Task: estimate the r²SCAN result for Bi3YbCaLi5 (space group I4mm).
Answer: cell volume V 463.8 Å³ and number of formula units Z 2

Q: What does PET-OMat-S (machine-learned potential) give for PtCoSi4 (space group R-3m)?
A: The cell volume V (hexagonal axes) is 260.3 Å³ and the number of formula units Z is 3.

Task: estimate the AM05 result for VTiZr2Si4 (space group Pmm2).
Answer: cell volume V (Z = 1) 126.6 Å³

Q: What does DFT-LDA give for HgCdS2 (space group P3m1)?
A: The cell volume V is 97.79 Å³ and the number of formula units Z is 1.

Task: estimate the DFT-LDA result for NbTa (space group Cmmm).
Answer: cell volume V 68.55 Å³ and number of formula units Z 2

Task: estimate the GGA-PBEsol result for ScMn3Pd12 (space group P4/mmm).
Answer: cell volume V 232.9 Å³ and number of formula units Z 1

Task: estimate the GGA-PBE result for AlGaIn2Sb4 (space group Cm).
Answer: cell volume V 530.6 Å³ and number of formula units Z 2

Q: What does r²SCAN give for Mg2In6Ga (space group C2/m)?
A: The cell volume V is 425.9 Å³ and the number of atoms in the cell is 18.

Task: estimate the MS2 result for face-centered cubic Au.
Answer: cell volume V (4 atoms) 68.74 Å³ and volume per atom 17.19 Å³

Task: estimate the r2SCANh result for wurtzite-derived ZnSiN2.
Answer: cell volume V (Z = 4) 163.5 Å³

Q: What does PET-MAD-S 1.6 (machine-learned potential) give for CdSiN2 (space group P3m1)?
A: The cell volume V is 48.48 Å³ and the number of atoms in the cell is 4.

Task: estimate the r²SCAN result for HfGe2N4 (space group C2/m).
Answer: cell volume V (Z = 4) 333.8 Å³

Q: What does PET-OMat-S (machine-learned potential) give for Pd7ScAs2 (space group I4/mmm)?
A: The cell volume V is 334.6 Å³ and the number of formula units Z is 2.

Task: estimate the GGA-PBEsol result for Co2NbTaSi2 (space group P-4m2).
Answer: cell volume V 86.63 Å³, number of formula units Z 1 and volume per atom 14.44 Å³

Q: What does r²SCAN give for PtZnSb (space group F-43m)?
A: The cell volume V is 237.5 Å³, the number of formula units Z is 4 and the volume per atom is 19.79 Å³.

Task: estimate the MEAM (force field) result for hcp Ni (space group P63/mmc).
Answer: cell volume V 21.86 Å³, number of atoms in the cell 2 and volume per atom 10.93 Å³